DFT results

Within HSE06+SOC, p-type carriers in YMgTl in P-62m is found to have a S at carrier concentration 1e+18 cm⁻³ and T = 300 K of -26 uV/K, a S at carrier concentration 1e+19 cm⁻³ and T = 300 K of -26 uV/K, a S at carrier concentration 1e+20 cm⁻³ and T = 300 K of -22 uV/K and a S at carrier concentration 1e+21 cm⁻³ and T = 300 K of 23 uV/K.